{"compound": "Er₂SeS₂", "space_group": "Immm, No. 71", "method": "Boltzmann equation in r2SCAN+rVV10", "fractional contribution of intermode tunnelling to κph at T = 300 K from the phonon Boltzmann equation in r2SCAN [%]": 1.23, "lattice thermal conductivity anisotropy ratio κ_max/κ_min at 300 K (BTE, r2SCAN)": 1.82, "κ_lat along the lowest-conductivity axis (T = 300 K, BTE, r²SCAN) [W/mK]": 4.59, "mean phonon Γ/ω at 300 K (r2SCAN BTE) [%]": 1.66, "average lattice thermal conductivity at 300 K from the Boltzmann transport equation with r2SCAN [W/mK]": 6.84, "average lattice thermal conductivity at 300 K for a grain size of 20 nm (r2SCAN+rVV10) [W/mK]": 2.32}
{"compound": "Cd3Ga2Te6", "space_group": "C2", "method": "Boltzmann equation in r2SCAN", "fractional contribution of intermode tunnelling to κph at T = 300 K from the phonon Boltzmann equation in r2SCAN [%]": 2.22, "lattice thermal conductivity anisotropy ratio κ_max/κ_min at 300 K (BTE, r2SCAN)": 1.23, "lattice thermal conductivity along the least conductive direction at 300 K (r2SCAN) [W/mK]": 2.39, "mean phonon Γ/ω at 300 K (r2SCAN BTE) [%]": 1.55, "average lattice thermal conductivity at 300 K from the Boltzmann transport equation with r2SCAN [W/mK]": 2.60}
{"compound": "ordered Cd₀.₅Zn₀.₅GeAs₂", "space_group": "I4̄, No. 82", "method": "Boltzmann equation in r2SCAN", "fractional contribution of intermode tunnelling to κph at T = 300 K from the phonon Boltzmann equation in r2SCAN [%]": 1.02, "lattice thermal conductivity anisotropy ratio κ_max/κ_min at 300 K (BTE, r2SCAN)": 1.02, "κ_lat along the lowest-conductivity axis (T = 300 K, BTE, r²SCAN) [W/mK]": 10.10, "mean phonon Γ/ω at 300 K (r2SCAN BTE) [%]": 1.04, "average lattice thermal conductivity at 300 K from the Boltzmann transport equation with r2SCAN [W/mK]": 10.18}
{"compound": "half-Heusler TiPdSn", "space_group": "F4̄3m, No. 216", "method": "Boltzmann equation in r2SCAN+rVV10", "fractional contribution of intermode tunnelling to κph at T = 300 K from the phonon Boltzmann equation in r2SCAN [%]": 0.46, "lattice thermal conductivity anisotropy ratio κ_max/κ_min at 300 K (BTE, r2SCAN)": 1.00, "κ_lat along the lowest-conductivity axis (T = 300 K, BTE, r²SCAN) [W/mK]": 15.60, "r2SCAN+vdW average phonon linewidth-to-frequency ratio at 300 K [%]": 0.6, "average κ_lat (r2SCAN+vdW, 300 K) [W/mK]": 15.6}